Calculated properties

tetragonal Cu2HfF8 in I422, #97, double counting: following, bands: r2scan, kelvin: 600 by r2SCAN+DMFT at 600 K, paramagnetic -> largest long-lived local moment along one axis in paramagnetic DMFT 0.94 μB, maximum DMFT instantaneous local moment √⟨m_z²⟩ 0.98 μB
Ba3IrO6 in R-3, double counting: following, kelvin: 600 by r2SCAN+DMFT at 600 K, paramagnetic -> largest long-lived local moment along one axis in paramagnetic DMFT 1.98 μB